crystal	symmetry	functional	ratio of absorption cross-section to particle volume for a small sphere suspended in water at wavelengths of 400 to 700 nm [μm²/μm³]	ratio of absorption cross-section to particle volume for a small sphere suspended in water at wavelengths of 700 to 1350 nm [μm²/μm³]
CoCaP	#198	r2SCAN	28	6.1